Computed values

La₂AlSi₂ in #71 by r²SCAN -> mean atomic volume 23.6 A^3/atom
MgHgZn2Se4 in I-42m by r²SCAN's bands fitted to HSE06's (with spin-orbit coupling) -> band gap used in the calculation (HSE06 with spin-orbit coupling) 1.87 eV